Simulation summary

| formula | space group | functional | result |
|---|---|---|---|
| gamma′-Fe4C | Pm-3m | PBE | cell volume V (Z = 1) 53.38 Å³; volume per atom 10.68 Å³ |
| Cu4GeS3SeSnTe4Zn2 | #8 | PET-OMat-S (machine-learned potential) | cell volume V 782.7 Å³; number of formula units Z 2; volume per atom 24.46 Å³ |
| H6K2Pd | #225 | PBEsol | cell volume V (36 atoms) 526.1 Å³ |
| Gd3Sc4InO12 | P3m1 | PBE | cell volume V 252.6 Å³; number of formula units Z 1 |
| Ag5LaSe4 | #12 | r2SCAN | cell volume V 491.5 Å³; number of formula units Z 2; volume per atom 24.57 Å³ |
| rutile NiF2 | P42/mnm | PBE | cell volume V (6 atoms) 68.94 Å³; volume per atom 11.49 Å³ |
| ZrWO5 | Pmn21 | PBE | cell volume V (Z = 2) 206.8 Å³ |
| KTe2Ti | #8 | r2SCAN+rVV10 | cell volume V 711.8 Å³; number of atoms in the cell 24 |
| AsCs2Tl | #38 | CAM-B3LYP | cell volume V (8 atoms) 364.5 Å³ |
| BaO3Tl | #74 | r2SCAN | cell volume V (20 atoms) 315.8 Å³; volume per atom 15.79 Å³ |
| Cu2O4PdSr | #131 | r2SCAN | cell volume V 187.8 Å³; number of atoms in the cell 16 |
| B4NbTaW2 | #25 | r2SCAN | cell volume V 86.32 Å³; number of atoms in the cell 8 |
| MgN2Zn2 | #164 | r2SCAN | cell volume V (Z = 1) 54.35 Å³ |
| BIn3P4 | #38 | MACE-MPA-0 (machine-learned potential) | cell volume V (16 atoms) 360.5 Å³ |
| Mg4STe3 | #8 | r2SCAN | cell volume V 489.1 Å³; number of atoms in the cell 16; volume per atom 30.57 Å³ |
| S2SeTeZn4 | #8 | PET-OMat-S (machine-learned potential) | cell volume V 373.2 Å³; number of formula units Z 2 |
| BCdMg2N3 | #194 | LDA | cell volume V 187.3 Å³; number of formula units Z 2 |
| CaHfO3 | #167 | vdW-DF-cx | cell volume V (hexagonal axes) 387.1 Å³; number of atoms in the cell 30 |
| TaW | #67 | EAM (force field) | cell volume V (Z = 4) 134.5 Å³; volume per atom 16.81 Å³ |
| NiSn | #191 | PBEsol | cell volume V 100.9 Å³; number of atoms in the cell 6; volume per atom 16.81 Å³ |
| In2PSb | #8 | LDA | cell volume V 184.6 Å³; number of formula units Z 2 |
| Ge2SiSn | #156 | PBE | cell volume V 102.9 Å³; number of atoms in the cell 4 |
| CaGa6 | #221 | PBEsol | cell volume V 204.9 Å³; number of atoms in the cell 7 |
| K3NpS6Sr2 | #12 | r2SCAN+rVV10 | cell volume V 663.8 Å³; number of formula units Z 2; volume per atom 27.66 Å³ |